| Crystal | Symmetry | Theory | Remark | net magnetic moment μ [Bohr magnetons per atom] |
|---|---|---|---|---|
| CuC$_2$N$_2$S$_2$ | No. 2 | LDA+U | not the ground state | 0.14 |